Simulation summary

Formula; Symmetry; Functional; Cell volume V [Å³]; Number of formula units Z
BaAg2Si2; I4/mmm; r2SCAN-L; 219.6; 2